DFT results

C<sub>2</sub>H<sub>10</sub>As<sub>2</sub>N<sub>2</sub>O<sub>4</sub> (space group No. 15) was studied in r2SCAN+rVV10, where its energy above the convex hull equals 93 meV atom⁻¹, its cohesive energy E<sub>c</sub> equals 3.93 eV atom⁻¹ and its density ρ equals 2.38 g/cm3.
C5H9LiO2 (space group P21/c) was studied in r2SCAN+rVV10, where its energy above the convex hull equals 51 meV atom⁻¹, its cohesive energy E<sub>c</sub> equals 4.49 eV atom⁻¹ and its density ρ equals 1.25 g/cm3.
Within r2SCAN+U, Li<sub>2</sub>AgNiF<sub>6</sub> (space group No. 1) is found to have an energy above the convex hull of 40 meV atom⁻¹ and a density ρ of 4.37 g/cm3.
Within r2SCAN+U, La<sub>2</sub>FeGaO<sub>6</sub> (space group No. 14) is found to have an energy above the convex hull of 11 meV atom⁻¹ and a density ρ of 6.88 g/cm3.
Within r²SCAN, CaV<sub>4</sub>O<sub>6</sub> (space group No. 63) is found to have an energy above the convex hull of 4 meV atom⁻¹, a cohesive energy E<sub>c</sub> of 6.08 eV atom⁻¹ and a density ρ of 4.97 g/cm3.
NH4B6PO10(OH)4·H2O (space group P-1) was studied in r2SCAN+rVV10, where its energy above the convex hull equals 1 meV atom⁻¹, its cohesive energy E<sub>c</sub> equals 5.26 eV atom⁻¹ and its density ρ equals 1.99 g/cm3.
Ac<sub>2</sub>O<sub>2</sub>Se (space group No. 164) was studied in r²SCAN, where its energy above the convex hull equals 8 meV atom⁻¹, its cohesive energy E<sub>c</sub> equals 6.41 eV atom⁻¹, its density ρ equals 8.10 g/cm3 and its energy of formation including the spin-orbit interaction equals -3.352 eV atom⁻¹.
SrCaFe(PO<sub>4</sub>)<sub>2</sub> (space group No. 2) was studied in r2SCAN+U, where its energy above the convex hull equals 15 meV atom⁻¹ and its density ρ equals 3.76 g/cm3.
Within r2SCAN+U, MnSc2VO6 (space group P1) is found to have an energy above the convex hull of 46 meV atom⁻¹ and a density ρ of 4.35 g/cm3.
Within r2SCAN+rVV10, K2As2P (space group Fmmm) is found to have an energy above the convex hull of 19 meV atom⁻¹, a cohesive energy E<sub>c</sub> of 2.82 eV atom⁻¹ and a density ρ of 2.88 g/cm3.
Cs<sub>3</sub>HgZn<sub>2</sub>F<sub>9</sub> (space group No. 164) was studied in r²SCAN, where its energy above the convex hull equals 13 meV atom⁻¹, its cohesive energy E<sub>c</sub> equals 3.48 eV atom⁻¹, its density ρ equals 6.17 g/cm3 and its energy of formation including the spin-orbit interaction equals -2.580 eV atom⁻¹.
Ag<sub>2</sub>GaAlO<sub>4</sub> (space group No. 82) was studied in r²SCAN, where its energy above the convex hull equals 90 meV atom⁻¹, its cohesive energy E<sub>c</sub> equals 4.65 eV atom⁻¹ and its density ρ equals 5.97 g/cm3.